{"formula": "Ni₂Co₃Ru₅", "sg": "Amm2", "case": "Amm2 ordering, 50% unlike pairs", "xc": "MACE-MPA-0 (machine-learned potential)", "ΔE relative to the Amm2 ordered structure (60% unlike pairs) [meV per atom]": 13.06}
{"formula": "argyrodite-type Ag₇AsS₆", "xc": "HSE06", "calculated band gap Eg [eV]": 1.6}